Calculated properties

compound	symmetry	functional	result
Ru3RhCo6	P3m1, no. 156	MACE-MPA-0 (machine-learned potential)	volume of the unit cell 123.3 Å³; number of atoms in the cell 10
Ta3Te2	I4/mmm, no. 139	r2SCAN meta-GGA	volume of the conventional unit cell (10 atoms) 231.1 Å³; volume per atom 23.11 Å³
FeTa4Se8	P6_3/mmc, no. 194	r2SCAN meta-GGA	unit cell volume (Z = 2) 539.2 Å³
TlCu2Se3	C2/m, no. 12	HSE06 hybrid DFT	volume of the conventional unit cell 576.7 Å³; number of formula units Z 4